Simulation summary

According to r2SCAN, KBaCrO3 in Cmce, orthorhombic has a total magnetic moment per formula unit of 0.00 μB.